DFT results

Formula	Method	Work of separation [J/m²]	Shortest distance across [Å]	Interface dipole [eV]
YAlO3(110)/GeF2(101)	r²SCAN+rVV10	1.74	1.80	-0.96